DFT results

DFT-r2SCAN run on SrNiSi3 [I4mm] finished: dimensionless electron–phonon coupling (EPC) strength λ = 0.44, Σλ_ν/λ for the three lowest phonon branches (ν = 1–3) = 22 %, superconducting transition temperature = 0.83 K, superconducting Tc from anisotropic theory = 1.0 K, critical temperature Tc estimated with McMillan's equation = 0.97 K, critical temperature Tc estimated with the Allen–Dynes equation = 0.98 K
DFT-r2SCAN run on La2YO3 [P-3m1] finished: dimensionless electron–phonon coupling (EPC) strength λ = 0.92, Σλ_ν/λ for the three lowest phonon branches (ν = 1–3) = 39 %, superconducting transition temperature = 10 K, superconducting Tc from anisotropic theory = 11 K, critical temperature Tc estimated with McMillan's equation = 11 K, critical temperature Tc estimated with the Allen–Dynes equation = 11 K